With r2SCAN, we obtain for orthorhombic Zr3Rh3Ga (space group Cmcm, orthorhombic) an E_f of -0.80 eV atom⁻¹.

With HSE06, we obtain for TlCu2Br2Cl (space group Cmcm) a calculated smallest direct gap of 3.44 eV, a calculated fundamental gap including spin–orbit effects of 3.04 eV and a calculated spin-orbit-corrected direct band-gap energy of 3.25 eV.